According to r2SCAN, Sc<sub>3</sub>Pt<sub>2</sub>Au (P4/mmm, no. 123) has a states at Fermi level with spin-orbit coupling of 0.50 per eV per atom. According to r2SCAN+rVV10 with HSE06 band edges, a zirconium-for-germanium substitution (Zr<sub>Ge</sub>) in alpha-germanium telluride (remark: further charges may be stable) has a transition level above valence band (+2/+1) of 0.53 eV and a transition level below conduction band (+2/+1) of 0.19 eV.